hexagonal yttrium nickel phosphide (YNiP) in No. 194 by DFT (r2SCAN) -> ρ 5.88 g/cm³, formation energy with respect to competing phases -54 meV per atom, crystal binding energy relative to isolated atoms 5.39 eV atom⁻¹, density of states at the Fermi level 0.53 per eV per atom
monoclinic Mn(OH)₃ in No. 9, double counting: following, kelvin: 600 by PBEsol+DMFT at 600 K, paramagnetic -> calculated paramagnetic-phase band gap from dynamical mean-field theory 1.7 eV, largest PM-state long-lived site magnetic moment along one axis calculated with DMFT 3.9 μB, max. local √⟨m_z²⟩ (DMFT) 4.00 μB